Simulation summary

With PBEsol+DMFT, we obtain for a (001) surface slab of CoNi intermetallic (about 8 Å thick ({10-11} on the underlying hexagonal axes)) an electronic specific heat coefficient of 61.24 mJ/(mol K²).
Calculations on orthorhombic Ti₂Cu₃Al intermetallic (Cmmm) with PBEsol+DMFT yield an electronic specific heat coefficient of 24.954 mJ/(mol K²).
With PBEsol+DMFT, we obtain for TiAg2Al (Fm-3m) an electronic specific heat coefficient of 6.076 mJ/(mol K²).
Calculations on the (110) surface plane of tetragonal Ir₄CoAl₅ intermetallic (P4/mmm) (4.2 Å film) with PBEsol+DMFT yield an electronic specific heat coefficient of 40.38 mJ/(mol K²).